{"compound": "Mg5Zn3", "space_group": "C2/m, monoclinic", "method": "DFT-r2SCAN", "Zn-3d N(EF) per eV per Zn atom": 0.005}
{"compound": "SrNi6Ga4", "space_group": "P-6m2, hexagonal", "method": "DFT-r2SCAN", "formation energy per atom [eV/atom]": -0.3}